Simulation summary

SevenNet-l3i5 (machine-learned potential) run on TiNb2Mo9 (Immm) finished: cell volume V = 389.2 Å³, number of formula units Z = 2, volume per atom = 16.22 Å³